Computed values

Crystal & Space group & Case & Functional & Maximum first-shell Yb–neighbour separation r_max [Å] & ε⊥ (normal to the (100) plane) [%] \\
\hline
LaYbH2O4 & Pm, #6 & -0.8% biaxial strain in the (100) plane & HSE06 & 2.433 & 0.756 \\